Simulation summary

Calculations on HfMo2NbN4 (Pmm2) with HSE12+SOC (remark: doubtful: the average over energy may be far from the value at the Fermi level itself, and can even change the other way) yield a density of states within about 0.2 eV of the Fermi energy of 0.212 states/eV per atom.
With r2SCAN+rVV10 with HSE06 band edges, we obtain for the hexagonal C(0001)/GaSb(110) interface (remark: this method failed a lab check: a barrier's change between two metals on one substrate) an n-type Schottky barrier of 0.58 eV and a p-type Schottky barrier of 0.03 eV.